Calculations on VTaNbC3 (I4mm) with GGA-PBEsol yield a bulk modulus of 319 GPa.